DFT-r2SCAN run on Cu2Fe2Pt3 (#65) finished: N(E_F) = 0.55 per eV per atom
r2SCAN+rVV10 run on C12H12CdN12 (#2) finished: computed minimum direct band gap = 4.71 eV
r2SCAN+rVV10 with HSE06 band edges run on ordered Hg0.5Cd0.5Te (#115), mercury vacancy (V_{Hg}), optimal growth conditions for forming the defect finished: E_f(q = +4, E_F = E_VBM) = 2.17 eV, E_f(q = +3, E_F = E_VBM) = 1.86 eV, E_f(q = +2, E_F = E_VBM) = 1.62 eV, E_f(q = 0, E_F = E_VBM) = 1.34 eV, E_f(q = -2, E_F = E_VBM) = 1.85 eV
r2SCAN+rVV10 with HSE06 band edges run on tin(IV) fluoride (SnF4) (#139), nickel replacing tin (Ni_{Sn}) finished: (1−/0) thermodynamic transition level above the valence band edge = 2.23 eV, (1−/0) thermodynamic transition level below the conduction band edge = 3.44 eV, (2−/1−) thermodynamic transition level above the valence band edge = 4.90 eV
DFT-r2SCAN run on HfNi2Zr2 (#127) finished: width of the hyperbolic frequency range = 0.00 eV, average interband contribution to Im(ε) in the 800–2500 nm range = 56
DFT-r2SCAN run on Li2SnSiS4 (Cm) finished: E_above_hull = 13 meV atom⁻¹, cohesive energy E_c = 3.88 eV/atom, mass per unit volume = 2.85 g/cm³, DFT+SOC formation energy = -1.011 eV/atom
DFT-r2SCAN run on ordered In0.75Al0.25N (#160) finished: mean atomic volume = 14.3 A^3/atom
r2SCAN with spin–orbit coupling run on barium trisulfide (BaS3) (#113), conduction electrons finished: Seebeck coefficient at 900 K and a carrier concentration of 1e+18 cm⁻³ = -687 uV/K, Seebeck coefficient at 900 K and a carrier concentration of 1e+19 cm⁻³ = -490 uV/K, Seebeck coefficient at 900 K and a carrier concentration of 1e+20 cm⁻³ = -297 uV/K, Seebeck coefficient at 900 K and a carrier concentration of 1e+21 cm⁻³ = -134 uV/K